First-principles data

[r2SCAN] Y2O2BrCl (P4mm): cell volume = 117.1 Å³, number of atoms in the cell = 6, volume per atom = 19.51 Å³
[r2SCAN] NiCuF6 (R-3) (remark: doubtful): cell volume (hexagonal axes) = 258.7 Å³, number of atoms in the cell = 24
[SevenNet-0 (machine-learned potential)] SrRu2As2 (I4/mmm): cell volume (Z = 2) = 201.3 Å³, volume per atom = 20.13 Å³
[r2SCAN+SOC] BaSrCu2Ga2 (P-3m1): cell volume (6 atoms) = 151.6 Å³
[r2SCAN] K2PdAs2 (Cmcm): cell volume (Z = 4) = 536.8 Å³
[r2SCAN] HoMn2Al2C (P4/mmm): cell volume = 85.08 Å³, number of atoms in the cell = 6
[PBEsol] Rh2O3(II)-type Al2O3: cell volume (Z = 4) = 167.5 Å³
[r2SCAN] Li2RhH6 (Fm-3m): cell volume (36 atoms) = 264.6 Å³
[r2SCAN] AgGa3Al4 (Imm2): cell volume (Z = 2) = 279.0 Å³
[r2SCAN] GeSiS2Se2 (C2): cell volume = 303.3 Å³, number of formula units Z = 2
[PBEsol] NiCuAl2 (R3m): cell volume (hexagonal axes) = 156.9 Å³, number of atoms in the cell = 12
[r2SCAN+U] Y2AgNiO5 (P3): cell volume (72 atoms) = 960.5 Å³